Computed values

Au3 Zn8 in C2/m, No. 12 by r²SCAN → unscreened plasma energy of free electrons 7.08 eV, least unscreened plasma energy over polarisations 6.08 eV, lowest plasmon 11.66 eV, plasmonic quality −ε1/ε2 at 633 nm 1.0, sunlight absorbed by an opaque piece 22 %, daylight through a 10 nm film 17 %
B2 Ba3 N4 in P2<sub>1</sub>2<sub>1</sub>2<sub>1</sub>, No. 19 by MPB, on r2SCAN with the gap of HSE06 → least pitch of two waveguides at 450 nm 641 nm
C40 CrSi2 in P6222 by LAK (remark: doubtful: it includes the strain energy of another functional's geometry) → formation energy -0.06 eV/atom; vs measured: formation enthalpy -100.5 kJ/mol (hexagonal, 298 K)
B2 Co1 Cr1 O6 in R-3, No. 148 by r2SCAN+U → volume 8.3 Å³/atom